First-principles data

- monoclinic chromium(II) diphosphate (Cr2P2O7) [#14], lattice parameters set to Co2P2O7 values: PBEsol+DMFT max. long-lived d moment (PM state) 3.903 Bohr magnetons, largest instantaneous d-electron local moment 3.946 Bohr magnetons
- tetragonal vanadyl molybdate (VMoO5) [#85]: PBEsol+DMFT max. long-lived d moment (PM state) 0.803 Bohr magnetons, largest instantaneous d-electron local moment 1.591 Bohr magnetons
- cubic NiRhAl2 [#225]: PBEsol+DMFT max. long-lived d moment (PM state) 0.093 Bohr magnetons, largest instantaneous d-electron local moment 1.088 Bohr magnetons, ratio of the quasiparticle effective mass to the band mass 1.182
- cubic Fe2Al3Si [#227]: PBEsol+DMFT max. long-lived d moment (PM state) 0.236 Bohr magnetons, largest instantaneous d-electron local moment 1.643 Bohr magnetons, ratio of the quasiparticle effective mass to the band mass 1.314
- trigonal Cr2PdTe6 [#162], at a pressure of 8 GPa: PBEsol+DMFT max. long-lived d moment (PM state) 2.836 Bohr magnetons, largest instantaneous d-electron local moment 3.155 Bohr magnetons
- orthorhombic BaSrNi2Zn2Ge4 [#21], at a pressure of 8 GPa: PBEsol+DMFT max. long-lived d moment (PM state) 0.072 Bohr magnetons, largest instantaneous d-electron local moment 0.958 Bohr magnetons, ratio of the quasiparticle effective mass to the band mass 1.172
- cubic perovskite LaCuO3: PBEsol+DMFT max. long-lived d moment (PM state) 0.094 Bohr magnetons, largest instantaneous d-electron local moment 0.939 Bohr magnetons, ratio of the quasiparticle effective mass to the band mass 1.297
- tetragonal CrCu2ZnN [#123], -4.5% equibiaxial strain in (001), other strain components zero: PBEsol+DMFT max. long-lived d moment (PM state) 1.967 Bohr magnetons, largest instantaneous d-electron local moment 2.671 Bohr magnetons, ratio of the quasiparticle effective mass to the band mass 3.909
- cubic Sr3NiO [#221]: PBEsol+DMFT max. long-lived d moment (PM state) 0.724 Bohr magnetons, largest instantaneous d-electron local moment 1.049 Bohr magnetons, ratio of the quasiparticle effective mass to the band mass 2.123
- Cu3Au-type NbIr3: PBEsol+DMFT max. long-lived d moment (PM state) 0.000 Bohr magnetons, largest instantaneous d-electron local moment 1.690 Bohr magnetons
- Cu3Au-type CrPt3, +1.5% isotropic strain within the (001) plane: PBEsol+DMFT max. long-lived d moment (PM state) 3.591 Bohr magnetons, largest instantaneous d-electron local moment 3.821 Bohr magnetons
- rhombohedral Co3Si2 [#166], lattice parameters set to Co3Ge2 values: PBEsol+DMFT max. long-lived d moment (PM state) 0.278 Bohr magnetons, largest instantaneous d-electron local moment 1.412 Bohr magnetons, ratio of the quasiparticle effective mass to the band mass 1.541
- tetragonal Co2AgCu [#139], gold at the copper position, 1 out of 9: PBEsol+DMFT max. long-lived d moment (PM state) 1.462 Bohr magnetons, largest instantaneous d-electron local moment 1.791 Bohr magnetons
- monoclinic palladium diphosphide (PdP2) [#15], under uniaxial strain of -1.6% in the [001] direction: PBEsol+DMFT max. long-lived d moment (PM state) 0.000 Bohr magnetons, largest instantaneous d-electron local moment 0.769 Bohr magnetons
- monoclinic Ti2MnSe3S3 [#8]: PBEsol+DMFT max. long-lived d moment (PM state) 3.053 Bohr magnetons, largest instantaneous d-electron local moment 3.302 Bohr magnetons
- monoclinic Rh2Pt5 [#12]: PBEsol+DMFT max. long-lived d moment (PM state) 0.262 Bohr magnetons, largest instantaneous d-electron local moment 1.311 Bohr magnetons, ratio of the quasiparticle effective mass to the band mass 1.121